DFT results

compound	symmetry	theory	remark	result
InScSb₂Te₆	Imm2	HISS	doubtful: it relaxed to a cell whose proportions differ from the given one's by over 8%	unit cell volume (20 atoms) 660.2 Å³
Zr₂Y₂O₇	C2/m	MACE-MPA-0 (machine-learned potential)	-	unit cell volume 372.7 Å³; number of atoms in the cell 22
Au₃BaSi	Pm3̄m	PBEsol	-	unit cell volume (5 atoms) 117.8 Å³
AgSr₂NaCl₆	R3	r2SCAN	-	unit cell volume (hexagonal axes, 30 atoms) 849.5 Å³
AgLaSi₂	Cmcm	HSE06	-	unit cell volume (16 atoms) 325.8 Å³
Co₃Mn₃Zr₃SiGe₂	Imm2	HISS	-	unit cell volume (24 atoms) 314.9 Å³
CuTiZr₂	P4/mmm	PET-OMat-S (machine-learned potential)	-	unit cell volume 75.20 Å³; number of formula units Z 1
V₂Ca₂O₇	C2/m	r2SCAN	-	unit cell volume (22 atoms) 323.4 Å³
WTaZrSi₆	P2	PET-OMAD-S (machine-learned potential)	-	unit cell volume (Z = 1) 130.5 Å³
LiKF₂	Cmcm	r2SCAN	-	unit cell volume 217.6 Å³; number of atoms in the cell 16
SiGe	Cm	PBE	-	unit cell volume 265.0 Å³; number of formula units Z 6; volume per atom 22.08 Å³
ZrTiMnRu	F-43m	MACE-MPA-0 (machine-learned potential)	-	unit cell volume (16 atoms) 251.1 Å³